Computed values

We ran mBEEF on cubic F6 Mg1 Na1 Rb2 (Fm-3m) and found that its unit cell volume is 621.4 Å³ and its number of atoms in the cell is 40.